Simulation summary

US2I2 (C2/m, #12)
functional: r2SCAN+rVV10 shifted to the HSE06 gap
long-wavelength refractive index: 2.17
clamped-ion dielectric permittivity ε(∞): 4.70
589 nm refractive index: 2.27
Δn (long-wavelength limit): 0.137
refractive-index anisotropy at 589 nm: 0.173
direct-transition absorption onset at α = 1 × 10⁴ cm⁻¹: 2.70 eV

tetragonal Rb$_{2}$IF (P4/nmm)
functional: r2SCAN shifted to the HSE06 gap + SOC
long-wavelength refractive index: 1.64
clamped-ion dielectric permittivity ε(∞): 2.68
589 nm refractive index: 1.66
Δn (long-wavelength limit): 0.013
refractive-index anisotropy at 589 nm: 0.015
ν$_{d}$: 32

tetragonal RuTlRb$_{2}$Cl$_{6}$ (I4/m)
functional: r2SCAN+rVV10 shifted to the HSE06 gap
long-wavelength refractive index: 1.93
clamped-ion dielectric permittivity ε(∞): 3.71
589 nm refractive index: 2.04
Δn (long-wavelength limit): 0.032
refractive-index anisotropy at 589 nm: 0.031
direct-transition absorption onset at α = 1 × 10⁴ cm⁻¹: 3.09 eV

monoclinic Ti$_{3}$FeNaO$_{8}$ (Cm)
functional: r2SCAN+U shifted to the HSE06 gap
long-wavelength refractive index: 2.20
clamped-ion dielectric permittivity ε(∞): 4.83
589 nm refractive index: 2.29
Δn (long-wavelength limit): 0.053
refractive-index anisotropy at 589 nm: 0.062
ν$_{d}$: 19

monoclinic OsK$_{4}$O$_{5}$ (C2)
functional: r2SCAN shifted to the HSE06 gap
long-wavelength refractive index: 1.82
clamped-ion dielectric permittivity ε(∞): 3.30
589 nm refractive index: 1.89
Δn (long-wavelength limit): 0.144
refractive-index anisotropy at 589 nm: 0.215
direct-transition absorption onset at α = 1 × 10⁴ cm⁻¹: 2.58 eV

rhombohedral BaMnB$_{2}$O$_{6}$ (R$\bar{3}$)
functional: r2SCAN+U shifted to the HSE06 gap
long-wavelength refractive index: 2.00
clamped-ion dielectric permittivity ε(∞): 4.01
589 nm refractive index: 2.10
Δn (long-wavelength limit): 0.192
refractive-index anisotropy at 589 nm: 0.239
ν$_{d}$: 13

rhombohedral Cs$_{2}$SrSe$_{2}$O$_{6}$ (R$\bar{3}$m)
functional: r2SCAN shifted to the HSE06 gap
long-wavelength refractive index: 1.73
clamped-ion dielectric permittivity ε(∞): 2.99
589 nm refractive index: 1.75
Δn (long-wavelength limit): 0.112
refractive-index anisotropy at 589 nm: 0.121
ν$_{d}$: 42

orthorhombic Nb$_{2}$CaS$_{4}$ (Pbcm)
functional: r2SCAN shifted to the HSE06 gap
long-wavelength refractive index: 3.25
clamped-ion dielectric permittivity ε(∞): 10.5
589 nm refractive index: 4.58
Δn (long-wavelength limit): 0.718
refractive-index anisotropy at 589 nm: 2.115
direct-transition absorption onset at α = 1 × 10⁴ cm⁻¹: 1.78 eV

MgTiO(BO3) (Pmc21)
functional: r2SCAN+U shifted to the HSE06 gap
long-wavelength refractive index: 1.83
clamped-ion dielectric permittivity ε(∞): 3.35
589 nm refractive index: 1.86
Δn (long-wavelength limit): 0.047
refractive-index anisotropy at 589 nm: 0.060
ν$_{d}$: 30

tetragonal CaSr$_{2}$SbN (P4/mmm)
functional: r2SCAN+rVV10 shifted to the HSE06 gap
long-wavelength refractive index: 2.84
clamped-ion dielectric permittivity ε(∞): 8.07
589 nm refractive index: 3.29
Δn (long-wavelength limit): 0.119
refractive-index anisotropy at 589 nm: 0.151
direct-transition absorption onset at α = 1 × 10⁴ cm⁻¹: 0.92 eV

rhombohedral PtY$_{3}$Rb$_{3}$O$_{8}$ (R$\bar{3}$m)
functional: r2SCAN shifted to the HSE06 gap
long-wavelength refractive index: 1.88
clamped-ion dielectric permittivity ε(∞): 3.54
589 nm refractive index: 1.92
Δn (long-wavelength limit): 0.124
refractive-index anisotropy at 589 nm: 0.140
ν$_{d}$: 29

monoclinic Ti(HAsO$_{4}$)$_{2}$·H$_{2}$O (P2$_{1}$/c)
functional: r2SCAN+rVV10 shifted to the HSE06 gap
long-wavelength refractive index: 1.80
clamped-ion dielectric permittivity ε(∞): 3.24
589 nm refractive index: 1.84
Δn (long-wavelength limit): 0.061
refractive-index anisotropy at 589 nm: 0.068
ν$_{d}$: 32

monoclinic PuLaLi$_{2}$Se$_{4}$ (P2/m)
functional: r2SCAN+rVV10 shifted to the HSE06 gap
long-wavelength refractive index: 2.45
clamped-ion dielectric permittivity ε(∞): 6.02
589 nm refractive index: 2.70
Δn (long-wavelength limit): 0.181
direct-transition absorption onset at α = 1 × 10⁴ cm⁻¹: 2.26 eV

rhombohedral cesium iodate (CsIO$_{3}$) (R3m)
functional: r2SCAN shifted to the HSE06 gap
long-wavelength refractive index: 1.85
clamped-ion dielectric permittivity ε(∞): 3.42
589 nm refractive index: 1.89
Δn (long-wavelength limit): 0.165
refractive-index anisotropy at 589 nm: 0.187
ν$_{d}$: 27

tetragonal cesium perbromate (CsBrO$_{4}$) (I4$_{1}$/amd)
functional: r2SCAN shifted to the HSE06 gap
long-wavelength refractive index: 1.63
clamped-ion dielectric permittivity ε(∞): 2.65
589 nm refractive index: 1.64
Δn (long-wavelength limit): 0.009
refractive-index anisotropy at 589 nm: 0.009
ν$_{d}$: 53

C13H17FO3S (P21)
functional: r2SCAN+rVV10 shifted to the HSE06 gap
long-wavelength refractive index: 1.66
clamped-ion dielectric permittivity ε(∞): 2.77
589 nm refractive index: 1.69
Δn (long-wavelength limit): 0.147
refractive-index anisotropy at 589 nm: 0.169
ν$_{d}$: 33

monoclinic potassium hexachlorotellurate
functional: r2SCAN shifted to the HSE06 gap + SOC
long-wavelength refractive index: 1.98
clamped-ion dielectric permittivity ε(∞): 3.93
589 nm refractive index: 2.09
Δn (long-wavelength limit): 0.005
refractive-index anisotropy at 589 nm: 0.002
ν$_{d}$: 11

tetragonal AuCs$_{2}$ICl$_{6}$ (I4/mmm)
functional: r2SCAN+rVV10 shifted to the HSE06 gap
long-wavelength refractive index: 3.37
clamped-ion dielectric permittivity ε(∞): 11.4
Δn (long-wavelength limit): 1.994
refractive-index anisotropy at 589 nm: 0.374
direct-transition absorption onset at α = 1 × 10⁴ cm⁻¹: 0.83 eV
calculated absorption onset relative to the band gap: 0.10 eV

triclinic Ti$_{4}$Y$_{3}$CaO$_{12}$ (P1)
functional: r2SCAN+U shifted to the HSE06 gap
long-wavelength refractive index: 2.29
clamped-ion dielectric permittivity ε(∞): 5.23
589 nm refractive index: 1.76
Δn (long-wavelength limit): 0.101
refractive-index anisotropy at 589 nm: 1.064
direct-transition absorption onset at α = 1 × 10⁴ cm⁻¹: 1.78 eV

monoclinic GdNa$_{2}$KI$_{6}$ (C2)
functional: r2SCAN+rVV10 shifted to the HSE06 gap
long-wavelength refractive index: 1.79
clamped-ion dielectric permittivity ε(∞): 3.21
589 nm refractive index: 1.83
Δn (long-wavelength limit): 0.014
refractive-index anisotropy at 589 nm: 0.016
ν$_{d}$: 28

trigonal MoSrF$_{6}$ (P312)
functional: r2SCAN+U shifted to the HSE06 gap
long-wavelength refractive index: 1.51
clamped-ion dielectric permittivity ε(∞): 2.29
589 nm refractive index: 1.53
Δn (long-wavelength limit): 0.023
refractive-index anisotropy at 589 nm: 0.023
direct-transition absorption onset at α = 1 × 10⁴ cm⁻¹: 5.49 eV

trigonal Ta$_{3}$SeIBr$_{6}$ (P3m1)
functional: r2SCAN+rVV10 shifted to the HSE06 gap
long-wavelength refractive index: 2.62
clamped-ion dielectric permittivity ε(∞): 6.85
589 nm refractive index: 2.48
Δn (long-wavelength limit): 0.306
refractive-index anisotropy at 589 nm: 0.540
direct-transition absorption onset at α = 1 × 10⁴ cm⁻¹: 1.52 eV

monoclinic indium sulfide (In$_{2}$S$_{3}$) (P2$_{1}$/m)
functional: r2SCAN shifted to the HSE06 gap
long-wavelength refractive index: 2.41
clamped-ion dielectric permittivity ε(∞): 5.82
589 nm refractive index: 2.58
Δn (long-wavelength limit): 0.135
refractive-index anisotropy at 589 nm: 0.170
direct-transition absorption onset at α = 1 × 10⁴ cm⁻¹: 2.58 eV
measured: In2S3 (β, I41/amd): electronic permittivity = 6.5 (300 K, n-type); In2S3 (γ, P-3m1): refractive index = 2.84 (300 K, Sb-doped)

orthorhombic IrTl$_{3}$F$_{6}$ (Immm)
functional: r2SCAN shifted to the HSE06 gap + SOC
long-wavelength refractive index: 1.85
clamped-ion dielectric permittivity ε(∞): 3.41
589 nm refractive index: 1.90
Δn (long-wavelength limit): 0.050
refractive-index anisotropy at 589 nm: 0.065
ν$_{d}$: 18